Computed values

HgCoF2 in R-3m by r2SCAN+U+rVV10 → first-neighbor distance r(Co–F) 2.05 Å, first-neighbor distance r(Hg–F) 3.08 Å